BaCa3Ni (space group Pm-3m); DFT-r2SCAN; shear modulus: 12.4 GPa; elastic modulus (E): 31.4 GPa; transverse contraction ratio: 0.27; calculated density: 2.81 g/cm3; B: 22.4 GPa; A^U: 0.06
La2FeAuC (space group P4/mmm); DFT-r2SCAN; magnetic moment: 0.00 Bohr magnetons per atom
RbNiScF6 (space group Imma); r2SCAN+U; V_zz(Rb): -2.15 ×10²¹ V/m²; (V_xx − V_yy)/V_zz at the Rb site: 0.19; Rb quadrupolar coupling constant C_Q (absolute value): 6.93 MHz; highest Rb NQR frequency: 3.49 MHz; V_zz(Ni): -3.83 ×10²¹ V/m²; (V_xx − V_yy)/V_zz at the Ni site: 0.05
Ag2O3 (space group Fdd2), interstitial Li, in equilibrium with the phases into which the crystal would decompose; r2SCAN with HSE06 band edges; defect formation energy of the +1 charge state for E_F at the valence band edge: -0.74 eV; defect formation energy of the 0 charge state for E_F at the valence band edge: 0.94 eV
RhPtZn4 (space group C2/m); DFT-r2SCAN; stiffness coefficient c44: 77.3 GPa; stiffness coefficient c55: 47.1 GPa; stiffness coefficient c66: 71.4 GPa; stiffness coefficient c15: 29.2 GPa; stiffness coefficient c25: 7.3 GPa; stiffness coefficient c35: -29.2 GPa
Na2HgO2 (space group I4/mmm), point defect N_O, growth conditions most conducive to defect formation; r2SCAN with HSE06 band edges; defect formation energy of the +2 charge state for E_F at the valence band edge: 2.04 eV; defect formation energy of the +1 charge state for E_F at the valence band edge: 2.60 eV; defect formation energy of the 0 charge state for E_F at the valence band edge: 3.42 eV; defect formation energy of the -1 charge state for E_F at the valence band edge: 5.85 eV
sodium pentazolate (NaN5) (space group C2/c); r2SCAN+rVV10; magnetic moment: 0.00 Bohr magnetons per atom
α-cristobalite germania (space group P41212), under biaxial strain of -1% in the (100) plane; HSE06+BSE; binding energy E_b of the lowest-energy direct exciton: 0.880 eV; BSE refractive index at 589 nm: 1.794; vs observed: unstrained GeO2 (amorphous): refractive index = 1.607 (at 589 nm)
Ba2Pt3O8 (space group C2/m); r2SCAN+SOC (remark: The undoped crystal's own electrons and holes change the coefficient by 10 μV/K or more up to 10¹⁸ per cm³ at 900 K, and the second set's often at heavier doping and lower temperature too. Those values hang on the gap, and on giving electrons and holes the same relaxation time. r2SCAN usually makes a gap too narrow. HSE06 gives these bands a gap of 2.56 eV); electrical conductivity per relaxation time σ/τ of the undoped material at 600 K: 8.2e-05 ×10¹⁸ per Ω m s; electrical conductivity per relaxation time σ/τ of the undoped material at 900 K: 0.0060 ×10¹⁸ per Ω m s
Zr3Te (space group Pm-3m); HISS (remark: doubtful); avg. Fermi velocity v_F: 3.862 10⁵ m/s
Sr4Ag2O (space group I4/mmm); DFT-r2SCAN; unscreened intraband plasma energy: 3.07 eV; lowest of the three principal unscreened plasma energies: 1.87 eV; lowest bulk plasmon energy: 2.67 eV; width of the transparent region above the plasmon frequency: 0.05 eV; quasi-static Q_LSPR (−ε_1/ε_2) at 633 nm: 0.94; solar absorptance at zero transmittance: 43 %
BaPdPtO6 (space group P312); DFT-r2SCAN (remark: without LO-TO splitting); top zone-centre optical mode: 653 cm^-1